K2PuI4Br2 (C2/m)
functional: r2SCAN+rVV10
conventional cell volume (18 atoms): 714.1 Å³